DFT results

- Ti2Ca2BaO7 (I4/mmm), O vacancy defect (VO), at (0, 0, 0.3) on a 4e lattice site: DD-RSH-CAM (remark: further charges may be stable; The perfect crystal gains by a distortion that a defect or a carrier set off in another calculation, so it is probably unstable at 0 K, and these numbers are for the undistorted form) charge-state transition level (+2/+1) referenced to the VBM 4.38 eV, charge-state transition level (+2/+1) under the CBM 0.00 eV, charge-state transition level (+1/0) referenced to the VBM 4.38 eV, charge-state transition level (+1/0) under the CBM 0.00 eV